DFT results

| Formula | Symmetry | System | Theory | Remark | Result |
|---|---|---|---|---|---|
| As_Ge or As_Si at the Si0.5Ge0.5/Si(001) interface | - | 1.69×10¹⁴ per cm² | HSE | the alloy is an ordered stand-in | E_seg (from bulk Si) 0.00 eV; energy to transfer the dopant from the Si0.5Ge0.5 interior to the interface -0.07 eV; relative solute energy in bulk Si0.5Ge0.5 (solute in bulk Si taken as zero) 0.07 eV |
| rock-salt CoO | Fm-3m | on the r2SCAN+U structure | G0W0@r²SCAN | by VASP | theoretical bandgap energy 2.17 eV |
| LaFe12B6 | R-3m | (02-21) surface, ending in 2 Fe over Fe2B and, on the other side, ending in La over 2 Fe | r²SCAN | - | average surface energy of the two slab faces 2.19 J m-2; azimuthally averaged mean surface stress (tensile > 0) 2.3 N/m |
| Ba2AgIn3Sn4 | P-4m2 | - | r²SCAN | - | average net Bader charge per Ba atom 1.31 e; average net Bader charge per Ag atom -0.42 e; average net Bader charge per In atom -0.09 e; average net Bader charge per Sn atom -0.48 e |
| BaCdO2 | Pnma | on the lattice of SrCdO2 | GGA-PBEsol | - | minimum optical phonon frequency ω_min at the Γ point (imaginary modes negative) 63.89 cm⁻¹; average ε_∞ 5.299; n_∞ (orientational average) 2.302 |
| Fe3S8 | R-3 | - | r²SCAN | - | atomic volume 15.0 Å^3/atom |
| CaAuGa5 | P4/mmm | - | r²SCAN | - | ρλ along the worst axis 15.5 ×10⁻¹⁶ Ω m² |
| B1 LiH | - | substitutional chromium on the lithium site (CrLi) | r²SCAN with HSE06 band edges | - | (+1/0) charge transition level above the VBM 3.10 eV; (+1/0) charge transition level below the CBM 0.88 eV |
| AgCrTiS4 | P2/m | - | HSE | - | theoretical minimum vertical gap between the valence and conduction bands 1.00 eV |
| Na3LaSc2Se6 | C2/m | - | r²SCAN+rVV10 | - | electron mass parallel to the b-axis 0.64 m₀; electron effective mass at 6° from the normal to the bc plane 0.70 m₀; electron effective mass along a direction 6° from [001] 1.0 m₀ |
| SrCa2Mg2 | P4/mbm | - | r²SCAN | - | Ca quadrupolar coupling constant C_Q (absolute value) 1.09 MHz; max. NQR freq. (Ca) 0.219 MHz; electric field gradient V_zz at Mg -0.20 ×10²¹ V/m²; EFG asymmetry parameter η at the Mg site 0.50; Mg quadrupolar coupling constant C_Q (absolute value) 0.962 MHz; max. NQR freq. (Mg) 0.276 MHz |
| Fm-3m CoSi2(110) on P21/c ZnAs2(100) | - | - | r²SCAN+rVV10 | - | shortest interfacial contact distance 2.28 angstrom; interfacial dipole shift 0.74 eV |
| Sc4Ru3Al | R-3m | (01-12) face, outermost layer half a layer of Ru, subsurface 2 Sc | r²SCAN | - | E_surf 2.01 J m-2 |
| CsH2F | Pmmn | - | r²SCAN+rVV10 | - | hole mass along the b-axis 1.2 m₀; hole effective mass along the a axis 1.4 m₀ |
| Cu2Zn3O5 | R3m | - | LDA | - | density of electronic states g(E) within roughly 0.2 eV on either side of the Fermi level 0.556 states/eV per atom |
| Y6Sn2TeSe3 | C2/m | - | r²SCAN+rVV10 | - | partial DOS of Y 4d states at E_F per eV and Y atom 0.47; partial DOS of Sn 5s states at E_F per eV and Sn atom 0.002; partial DOS of Sn 5p states at E_F per eV and Sn atom 0.16; partial DOS of Te 5s states at E_F per eV and Te atom 0.004; partial DOS of Te 5p states at E_F per eV and Te atom 0.074; partial DOS of Se 4p states at E_F per eV and Se atom 0.053 |